Compound; Symmetry; Theory; Result
TaSbI; P-6m2, No. 187; r2SCAN+D3(BJ); "unit cell volume 315.8 Å³; number of formula units Z 4; volume per atom 26.32 Å³"
In8As5Sb3; Cm, No. 8; PET-OMat-S (machine-learned potential); "conventional cell volume 1030 Å³; number of formula units Z 2; volume per atom 32.20 Å³"
InTe; P-6m2, No. 187; LDA; "volume of the conventional unit cell 272.3 Å³; number of atoms in the cell 8; volume per atom 34.04 Å³"
Ba3CdTe4; I-43m, No. 217; PBE; "unit cell volume 591.4 Å³; number of atoms in the cell 16; volume per atom 36.96 Å³"
Tl2HgBr4; C2/m, No. 12; r²SCAN; "conventional cell volume (14 atoms) 488.8 Å³; volume per atom 34.91 Å³"
ScAl3N4; Cm, No. 8; r²SCAN; "unit cell volume 362.7 Å³; number of formula units Z 4; volume per atom 11.34 Å³"
YCuSi; Cmcm; BEEF-vdW; cell volume V (Z = 4) 224.4 Å³
CsCuI3; P6_3/mmc, No. 194; PET-OMat-S (machine-learned potential); volume of the unit cell (Z = 2) 387.6 Å³
Ti4HgPbC2; P-6m2, No. 187; PET-OMAD-S (machine-learned potential); "unit cell volume 118.2 Å³; number of atoms in the cell 8"
La2NiPdZn; Cm, No. 8; PBEsol; "unit cell volume 208.5 Å³; number of atoms in the cell 10"
MgAl2H8; Immm; r²SCAN; "conventional cell volume 206.4 Å³; number of formula units Z 2; volume per atom 9.380 Å³"
Fe2SiO4; R-3, No. 148; r2SCAN+U; "unit cell volume (hexagonal axes) 1652 Å³; number of atoms in the cell 126"
SnSTe; P2_1/c, No. 14; rVV10; "unit cell volume 395.1 Å³; number of atoms in the cell 12"
In3AlP2As2; Amm2; r²SCAN; "volume of the conventional unit cell 409.9 Å³; number of formula units Z 2"
RhNbO4; P-42_1m, No. 113; r²SCAN; "unit cell volume (12 atoms) 134.2 Å³; volume per atom 11.18 Å³"
Ca2SnO4; Pbam; r2SCAN+rVV10; "unit cell volume (14 atoms) 180.6 Å³; volume per atom 12.90 Å³"